Calculated properties

DFT (PBEsol) gives HfRh2Zn (space group #71) a cell volume (Z = 2) of 119.0 Å³.

DFT (LDA) predicts that NaLiTaNbO6 (space group #146) has a cell volume (hexagonal axes) of 328.7 Å³ and a number of formula units Z of 3.